Calculated properties

When rhombohedral zinc chloroborate boracite is calculated with DFT (r2SCAN), the refractive indices for light polarised (across c) is 1.772 and the refractive indices for light polarised (along c) is 1.732.